Simulation summary

Sn₃Ca₅Br₁₆ (space group Cm)
functional: r2SCAN+rVV10
calculated direct band gap with SOC: 3.19 eV

Pd₄Pu₃ (space group R3̄)
functional: DFT (r2SCAN)
absorption cross section per unit volume of a small sphere in water from 400 to 700 nm: 17 μm²/μm³
absorption cross section per unit volume of a small sphere in water from 700 to 1350 nm: 4.7 μm²/μm³

Ni₃Co₃Cr₂ (space group Pmmm)
functional: DFT (r2SCAN)
ΔHf: 0.10 eV/atom

La2Pd4AgAs3 (space group P-4m2)
functional: DFT (r2SCAN)
R at λ = 450 nm: 45 %
R at λ = 550 nm: 43 %
R at λ = 633 nm: 43 %
R at λ = 650 nm: 44 %

NbP2S8 (space group P-4n2)
functional: DFT (r2SCAN)
remark: without LO-TO splitting
top zone-centre optical mode: 651 cm-1

MnFe₃P₄O₁₆ (space group Pm)
functional: r2SCAN+U
hole effective mass along the b axis: 0.62 m_e
hole effective mass along a: 5.7 m_e

CsN₂H₆Te (space group C2/c)
functional: r2SCAN+rVV10
unscreened Drude plasma energy: 2.48 eV
smallest eigenvalue of the unscreened plasma frequency tensor: 0.04 eV
lowest-energy plasmon: 1.90 eV
interband absorption edge: 2.69 eV
energy width of the transparent range above the plasmon: 0.79 eV
percentage of solar radiation absorbed by an opaque slab: 73 %

VMnRhIr (space group Pmmm)
functional: DFT (r2SCAN)
modulus of rigidity (G): 107 GPa
E: 273 GPa
Poisson's coefficient ν: 0.28
crystal density: 12.3 g/cm³
bulk modulus B: 207 GPa
universal anisotropy index A^U: 0.75